DFT results

compound, space group, functional, result
AgCo4Ni3, C2/m, DFT (PBEsol), volume of the conventional unit cell 179.2 Å³; number of formula units Z 2
SnAg₂La, P6₃/mmc, r2SCAN meta-GGA, cell volume 193.3 Å³; number of atoms in the cell 8
La2Rh3Si5, Ibam, r²SCAN+rVV10, cell volume V (40 atoms) 694.4 Å³
Sn₄SSe₂Te, P4/mmm, r2SCAN meta-GGA, cell volume 223.4 Å³; number of formula units Z 1
BaCa2Sb2, P-3m1, r2SCAN meta-GGA, unit-cell volume (Z = 1) 195.6 Å³
Mn₂Ta Laves phase, -, r2SCAN meta-GGA, volume of the unit cell (12 atoms) 154.0 Å³
Co₂Ag₂TeO₆, C2/m, PBE+U, unit-cell volume (22 atoms) 318.3 Å³
TiHfAl₄O₁₀, Amm2, DFT (PBEsol), volume of the conventional unit cell 338.8 Å³; number of formula units Z 2; volume per atom 10.59 Å³
CaFCl, P6₃/mmc, SevenNet-l3i5 (machine-learned potential), conventional cell volume 112.5 Å³; number of formula units Z 2; volume per atom 18.75 Å³
WPBi, Pmn2₁, PET-OMAD-S (machine-learned potential), conventional cell volume (6 atoms) 122.8 Å³
Cs₂H₂FBr₃, Fmm2, r2SCAN meta-GGA, volume of the unit cell (32 atoms) 1037 Å³
CdBrF, Pnma, r²SCAN+D3, unit cell volume (12 atoms) 260.3 Å³